Calculated properties

compound	space group	case	method	remark	result
Ba₂LaSbO₆	R-3, no. 148	La vacancy, in the growth that favours it most	r²SCAN with HSE06 band edges	-	energy of defect formation with the Fermi level at the gap centre -0.57 eV
Ba₃Ti₃O₈	Cmcm, no. 63	-	HSE06 hybrid DFT	-	formation enthalpy -3.1 eV atom⁻¹
ordered In₀.₂Ga₀.₆Al₀.₂Sb	R3m, no. 160	-2% biaxial strain in the (0001) plane	PET-OMat-S (machine-learned potential)	-	volume 30 Å³/atom
Ho₃Ag₃Ga₈	Immm, no. 71	-	r2SCAN meta-GGA	-	Im ε_inter at ħω = 3 eV 21; Im ε_inter at ħω = 5 eV 6.4
o-HfO₂	Pca2₁, no. 29	Si–O defect pair (Si(Hf)–Oᵢ)	r2SCAN meta-GGA	some electrons of Si_Hf–O_i(-4) may be the host's own	Eb for Si(Hf) (q = -2) + Oᵢ (q = -2) -> (Si(Hf)–Oᵢ) (q = -4) (positive means attraction) 0.30 eV
La₃SnSb₂	Immm, no. 71	-	r²SCAN+rVV10	-	average volume of lanthanum atoms by Bader partitioning 25.1 Å3; average volume of tin atoms by Bader partitioning 45.0 Å3; average volume of antimony atoms by Bader partitioning 44.5 Å3
LaBi₂Sb₂ (001)	Cmcm, no. 63	9.5 Å film	DFT (PBEsol)	-	E_vac − EF 3.9 eV
ordered CoFe₂Te₀.₅Se₂.₅	Pm, no. 6	element: Fe	r2SCAN meta-GGA	-	⁵⁷Fe ΔδIS (max − min over sites) 0.02 mm/s; iron-57 quadrupolar splitting (QS) 0.74 mm/s